DFT results

r2SCAN meta-GGA predicts that triclinic Mg₂Ru₇O₁₈ (P-1) has an energy above hull (E_hull) of 122 meV/atom, a cohesive energy (E_coh) of 4.95 eV per atom, a DOS at E_F of 0.13 per eV per atom, an unrenormalized Sommerfeld coefficient γ_0 of 8.4 mJ/(mol K²) and a theoretical density of 5.60 g/cm3.